According to r2SCAN+U, at the ground state's structure, CsSrI3 (space group Cmcm, no. 63) has an estimated depth of Ce³⁺'s 5d level below the conduction band of 1.82 eV.
At the r2SCAN+U, at the ground state's structure level, K3GdBr3Cl3 (space group R3, no. 146) shows an estimated depth of Ce³⁺'s 5d level below the conduction band of 1.03 eV.
According to PBEsol, at the ground state's structure, CaLaAlSiN4 (space group P2_1, no. 4) has an estimated depth of Ce³⁺'s 5d level below the conduction band of 0.54 eV.